{"compound": "Ca2Al6O11", "space_group": "Pnnm", "method": "r2SCAN", "magnetic moment [μB/formula unit]": 0.00}
{"compound": "gamma-TiAl", "space_group": "P4/mmm", "method": "r2SCAN", "remark": "the magnetic order is undecided", "total magnetic moment [μB per formula unit]": 0.00}
{"compound": "cubic Ra₂InRuO₆", "space_group": "Fm3̄m", "method": "r2SCAN", "net moment [μB per formula unit]": 0.00}
{"compound": "tetragonal Pt₅SnBi", "space_group": "I4/mmm", "method": "r2SCAN", "net magnetic moment [μB/formula unit]": 0.00}